Formula, Symmetry, Functional, Result
rhombohedral V4W, R-3m, PET-MAD-S 1.6 (machine-learned potential), G_Hill 40.77 GPa; aggregate Young's modulus Y (VRH) 112.3 GPa; c11 204.4 GPa; c12 121.4 GPa; c13 133.3 GPa; c33 196.0 GPa
tetragonal BeAl2SiN4, I-42m, PET-OMAD-S (machine-learned potential), G_Hill 135.2 GPa; aggregate Young's modulus Y (VRH) 332.2 GPa; c11 309.6 GPa; c12 146.5 GPa; c13 148.1 GPa; c33 335.0 GPa
hexagonal RbAgS, P-6m2, PBEsol, G_Hill 19.44 GPa; aggregate Young's modulus Y (VRH) 49.62 GPa; c11 89.66 GPa; c12 44.16 GPa; c13 13.60 GPa
orthorhombic In6P5As, C222, PET-MAD-S 1.6 (machine-learned potential), G_Hill 28.68 GPa; aggregate Young's modulus Y (VRH) 74.69 GPa; polycrystalline Poisson's ratio ν (Hill average) 0.302; empirically predicted hardness HV 4.331 GPa; longitudinal acoustic velocity (polycrystalline average) 4.562 km/s; transverse elastic wave velocity in the polycrystal 2.429 km/s
hexagonal Rb2NbVS4, P-6m2, r2SCAN, G_Hill 47.78 GPa; aggregate Young's modulus Y (VRH) 117.7 GPa; c11 134.5 GPa; c12 48.45 GPa; c13 28.46 GPa; c33 178.8 GPa
trigonal InScN2, P3m1, SevenNet-l3i5 (machine-learned potential), G_Hill 48.96 GPa; aggregate Young's modulus Y (VRH) 130.8 GPa; maximum zone-centre vibrational frequency of the computational cell 542.6 cm-1; energy per atom referenced to the P-3m1-ordered phase with 50% unlike pairs 2.366 meV atom⁻¹; polycrystalline Poisson's ratio ν (Hill average) 0.336; longitudinal acoustic velocity (polycrystalline average) 6.049 km/s
Cd5S4Te, R3m, LDA, G_Hill 15.48 GPa; aggregate Young's modulus Y (VRH) 42.90 GPa; c11 87.29 GPa; c12 55.24 GPa; c13 45.97 GPa; c33 94.97 GPa
orthorhombic V3Pd6CuAg2, Cmmm, PET-MAD-S 1.6 (machine-learned potential), G_Hill 59.55 GPa; aggregate Young's modulus Y (VRH) 157.5 GPa; maximum zone-centre vibrational frequency of the computational cell 262.9 cm-1; alloy formation enthalpy from the P4/mmm parent compounds VPd2Ag and VPd2Cu 10.44 meV atom⁻¹; polycrystalline Poisson's ratio ν (Hill average) 0.323; longitudinal acoustic velocity (polycrystalline average) 4.739 km/s
monoclinic RbK2NaBr4, P2/m, PET-MAD-S 1.6 (machine-learned potential), G_Hill 9.10 GPa; aggregate Young's modulus Y (VRH) 22.93 GPa; polycrystalline Poisson's ratio ν (Hill average) 0.260; longitudinal acoustic velocity (polycrystalline average) 3.057 km/s; transverse elastic wave velocity in the polycrystal 1.742 km/s; θD from the mean sound velocity 176.2 K
hexagonal MgSc2GeO6, P-6m2, SevenNet-0 (machine-learned potential), G_Hill 61.07 GPa; aggregate Young's modulus Y (VRH) 161.8 GPa; c11 233.7 GPa; c12 144.9 GPa; c13 113.3 GPa; c33 190.3 GPa
orthorhombic Au2AgAl, Cmmm, PET-OMAD-S (machine-learned potential), G_Hill 21.41 GPa; aggregate Young's modulus Y (VRH) 60.93 GPa; polycrystalline Poisson's ratio ν (Hill average) 0.423; longitudinal acoustic velocity (polycrystalline average) 3.461 km/s; transverse elastic wave velocity in the polycrystal 1.264 km/s; θD from the mean sound velocity 168.3 K
monoclinic Sr2MnZnO2Se2, Cm, PBEsol, G_Hill 27.74 GPa; aggregate Young's modulus Y (VRH) 72.22 GPa; maximum zone-centre vibrational frequency of the computational cell 606.5 cm-1; maximum atom-resolved spin moment 3.578 μ_B; polycrystalline Poisson's ratio ν (Hill average) 0.302; longitudinal acoustic velocity (polycrystalline average) 4.431 km/s
orthorhombic Zn3HgSSe2Te, Pmm2, PET-OMAD-S (machine-learned potential), G_Hill 22.96 GPa; aggregate Young's modulus Y (VRH) 60.82 GPa; maximum zone-centre vibrational frequency of the computational cell 306.0 cm-1; alloy formation enthalpy from the Pmm2 parent compounds Hg4SSe2Te and Zn4SSe2Te 12.87 meV atom⁻¹; polycrystalline Poisson's ratio ν (Hill average) 0.324; longitudinal acoustic velocity (polycrystalline average) 3.807 km/s
orthorhombic Ni3Au3Ga2, Pmmm, MACE-MPA-0 (machine-learned potential), G_Hill 41.95 GPa; aggregate Young's modulus Y (VRH) 114.7 GPa; polycrystalline Poisson's ratio ν (Hill average) 0.367; longitudinal acoustic velocity (polycrystalline average) 3.903 km/s; transverse elastic wave velocity in the polycrystal 1.791 km/s; θD from the mean sound velocity 247.1 K
ScTiS, P4/nmm, SevenNet-0 (machine-learned potential), G_Hill 28.78 GPa; aggregate Young's modulus Y (VRH) 77.15 GPa; c11 119.4 GPa; c12 87.49 GPa; c13 41.50 GPa; c33 146.6 GPa
rhombohedral KTlGe2Br6, R3, MACE-MPA-0 (machine-learned potential), G_Hill 3.21 GPa; aggregate Young's modulus Y (VRH) 8.27 GPa; c11 12.16 GPa; c12 6.18 GPa; c13 4.50 GPa; c33 7.20 GPa
monoclinic Ag5InF8, C2/m, PET-MAD-S 1.6 (machine-learned potential), G_Hill 7.00 GPa; aggregate Young's modulus Y (VRH) 20.06 GPa; polycrystalline Poisson's ratio ν (Hill average) 0.434; longitudinal acoustic velocity (polycrystalline average) 3.122 km/s; transverse elastic wave velocity in the polycrystal 1.067 km/s; θD from the mean sound velocity 144.7 K
tetragonal Rb2Zn2H4ClF, I4/mmm, PET-MAD-S 1.6 (machine-learned potential), G_Hill 23.24 GPa; aggregate Young's modulus Y (VRH) 59.75 GPa; c11 136.9 GPa; c12 -1.90 GPa; c13 23.75 GPa; c33 65.13 GPa
hexagonal Zr3IrGa5, P-62m, PET-OMat-S (machine-learned potential), G_Hill 62.94 GPa; aggregate Young's modulus Y (VRH) 160.4 GPa; c11 180.2 GPa; c12 82.75 GPa; c13 85.91 GPa; c33 196.6 GPa
tetragonal TiZnIn2, P4/mmm, SevenNet-l3i5 (machine-learned potential), G_Hill 14.28 GPa; aggregate Young's modulus Y (VRH) 40.18 GPa; c11 86.07 GPa; c12 60.77 GPa; c13 63.68 GPa; c33 102.3 GPa
monoclinic Mg2SbN3, C2/c, SevenNet-l3i5 (machine-learned potential), G_Hill 58.00 GPa; aggregate Young's modulus Y (VRH) 151.2 GPa; polycrystalline Poisson's ratio ν (Hill average) 0.304; longitudinal acoustic velocity (polycrystalline average) 6.784 km/s; transverse elastic wave velocity in the polycrystal 3.603 km/s; θD from the mean sound velocity 507.8 K
rhombohedral Ru2NiAl4, R-3m, MACE-MPA-0 (machine-learned potential), G_Hill 72.23 GPa; aggregate Young's modulus Y (VRH) 188.8 GPa; c11 278.0 GPa; c12 112.1 GPa; c13 113.9 GPa; c33 232.9 GPa
orthorhombic Ga3AlP2Sb2, Cmm2, rVV10+SOC, G_Hill 33.92 GPa; aggregate Young's modulus Y (VRH) 84.60 GPa; polycrystalline Poisson's ratio ν (Hill average) 0.247; empirically predicted hardness HV 5.122 GPa; longitudinal acoustic velocity (polycrystalline average) 4.785 km/s; transverse elastic wave velocity in the polycrystal 2.774 km/s
triclinic YIn2ScO6, P1, r2SCAN, G_Hill 62.61 GPa; aggregate Young's modulus Y (VRH) 166.5 GPa; polycrystalline Poisson's ratio ν (Hill average) 0.329; longitudinal acoustic velocity (polycrystalline average) 6.540 km/s; transverse elastic wave velocity in the polycrystal 3.299 km/s